Computed values

Nb2V3W6 (C2/m) | r2SCAN | N(EF): 0.59 per eV per atom
Sc4PdCuGa2 (R-3m) | r2SCAN | N(EF): 0.49 per eV per atom
Ni2FeGe (P2_1/m) | r2SCAN | N(EF): 0.61 per eV per atom
MgPd2In2 (P-3m1) | r2SCAN | N(EF): 0.32 per eV per atom
Ti6IrSn (Amm2) | r2SCAN | N(EF): 0.84 per eV per atom
La3SnN (P63/mmc) | r2SCAN+rVV10 | N(EF): 0.62 per eV per atom
Y4Mg3 (P6/mmm) | r2SCAN | N(EF): 1.54 per eV per atom
Ta2VSi6 (C222) | r2SCAN | N(EF): 0.39 per eV per atom
Y2Ir2Zn3 (C2/m) | r2SCAN | N(EF): 0.46 per eV per atom
La3Pd20Ge6 (Fm-3m) | r2SCAN | N(EF): 0.38 per eV per atom
La3RhCu2In3 (P-62m) | r2SCAN | N(EF): 0.81 per eV per atom
CoNi3Pd (P2_1/m) | r2SCAN | N(EF): 1.19 per eV per atom